According to DFT (r2SCAN), Ca₄AgZn (space group P4/mmm) has a bulk modulus B of 27 GPa.

According to DFT (r2SCAN), ZnCr₂Te₄ (space group Fd3̄m) has a bulk modulus B of 57 GPa.

At the DFT (r2SCAN) level, CaBiO(PO4) (space group P-1) shows a bulk modulus B of 56 GPa.

According to DFT (r2SCAN), MnFeRu₄SnSb (space group P4/mmm) has a bulk modulus B of 217 GPa.